At the r2SCAN+rVV10, averaged at 300 K level, monoclinic silver cadmium indium selenide (Ag₂Cd₅In₄Se₁₂) (P2₁) shows an average hole effective mass of 1.66 m_e.
According to a calculation of effective masses (r2SCAN on HSE06's structure, without spin-orbit coupling), orthorhombic barium cadmium arsenide (Ba₂CdAs₂) (Cmc2₁) has an average hole effective mass of 0.49 m_e, an electron density-of-states effective mass of 0.18 m_e, a lightest principal electron mass of 0.16 m_e, a m*_e along the heaviest axis of 0.24 m_e, an energy separation to the next conduction band at the CBM of 0.91 eV and a DOS effective mass m_d* for holes of 0.56 m_e.
At the r2SCAN+D4, averaged at 300 K level, orthorhombic Ga₄P₃SCl (Pnma) shows an average hole effective mass of 0.33 m_e.
According to a calculation of effective masses (r2SCAN on HSE06's structure, without spin-orbit coupling), rhombohedral barium titanium tin oxide (Ba₇TiSn₆O₂₁) (R-3) has an average hole effective mass of 2.09 m_e, an electron density-of-states effective mass of 0.28 m_e, a lightest principal electron mass of 0.28 m_e, a m*_e along the heaviest axis of 0.29 m_e, an energy separation to the next conduction band at the CBM of 1.27 eV and a DOS effective mass m_d* for holes of 6.42 m_e.